Simulation summary

SnPd7Sb2As2 (I4/mmm); DFT (r2SCAN); reflectivity at 450 nm 64 %; reflectivity at 550 nm 68 %; reflectivity at 633 nm 69 %; reflectivity at 650 nm 69 %
MnPO4 (C2/c); r²SCAN+U; volume 13.5 Å^3/atom
ZnRbKSe2 (Ima2); r²SCAN0+SOC; volume 30.8 Å^3/atom
Hf4YN6 (Cmcm); DFT (r2SCAN); unscreened Drude plasma energy 3.01 eV; minimum unscreened plasma energy over polarizations 1.57 eV; energy of the lowest-lying plasmon 1.57 eV; interband absorption edge 0.58 eV; photon-energy span of the clear window above the plasmon 0.17 eV; solar absorptivity of the opaque material 65 %
ZnPtZrSc (Pmmm); DFT (r2SCAN); Sc-3d N(EF) per eV per Sc atom 0.69; Zr-4d N(EF) per eV per Zr atom 0.84; Pt-5d N(EF) per eV per Pt atom 0.27; Zn-3d N(EF) per eV per Zn atom 0.008
VCu2AgSe4 (P-42m); r²SCAN + spin-orbit coupling (remark: The undoped crystal's own electrons and holes change the coefficient by 10 μV/K or more up to 10¹⁹ per cm³ at 900 K, and the second set's often at heavier doping and lower temperature too. Those values hang on the gap, and on giving electrons and holes the same relaxation time. r2SCAN usually makes a gap too narrow. HSE06 gives these bands a gap of 1.59 eV); undoped conductivity σ divided by scattering time τ at 600 K 0.0033 ×10¹⁸ per Ω m s; undoped conductivity σ divided by scattering time τ at 900 K 0.098 ×10¹⁸ per Ω m s
Cs2CeP2O8 (P-3m1); DFT (r2SCAN); average Bader volume of Cs 36.9 Å3; average Bader volume of Ce 16.1 Å3; average Bader volume of P 2.8 Å3; average Bader volume of O 18.1 Å3
C32H16F12N6O4S8Zn (P-1); r²SCAN+rVV10; 2p-projected electron count per N site in the occupied bands 3.3; occupied N 2p band center relative to the valence band maximum -5.13 eV; 1s-projected electron count per H site in the occupied bands 0.6; occupied H 1s band center relative to the valence band maximum -7.66 eV; 3p-projected electron count per S site in the occupied bands 3.8; occupied S 3p band center relative to the valence band maximum -4.76 eV
Cm(BF4)3 (P63/m); DFT (r2SCAN); energy above hull (E_hull) 0.0 meV atom⁻¹; E_coh per atom 5.43 eV/atom; crystal density 4.16 g/cm³; M_tot 7 μB per formula unit; formation energy per atom including spin-orbit coupling -3.361 eV/atom
VK3O4 (P213); r²SCAN+rVV10; enthalpy of formation -2.39 eV/atom
Ra3P2S8 (P-3m1); r²SCAN+rVV10; density of states effective mass for electrons 0.49 m_0; conduction band effective density of states Nc at 300 K 8.6e+18 cm⁻³; energy separation to the next conduction band 0.51 eV; mh* 1.1 m_0; valence band DOS mass 2.0 m_0; effective density of states for holes at T = 300 K 7.1e+19 cm⁻³
RuLa3 (Pnma); DFT (r2SCAN); reflectivity at 450 nm 56 %; reflectivity at 550 nm 58 %; reflectivity at 633 nm 58 %; reflectivity at 650 nm 59 %
C30H20OS (P-1); DFT (LDA); theoretical Eg^dir 1.377 eV
half-Heusler PtDySb, (100) face, Pt termination above DySb, from the bulk band edges; DFT (r2SCAN) (remark: 4f levels left out); valence band maximum below the vacuum level 4.21 eV
BaSrMgAs2 (Cmc21), at 600 K; r²SCAN+rVV10; upper cut-off frequency enclosing 50% of the integrated spectral thermal conductivity κ(ω) 39 1/cm; upper cut-off frequency enclosing 90% of the integrated spectral thermal conductivity κ(ω) 99 1/cm
TaYYb2O7 (Cmcm); DFT (r2SCAN); zz component of the Y electric-field-gradient tensor in its principal axis system 10.5 ×10²¹ V/m²; EFG asymmetry parameter η at the Y site 0.86; zz component of the Ta electric-field-gradient tensor in its principal axis system 32.7 ×10²¹ V/m²; EFG asymmetry parameter η at the Ta site 0.32; Ta quadrupolar coupling magnitude 2506 MHz; frequency of the uppermost Ta NQR line 531 MHz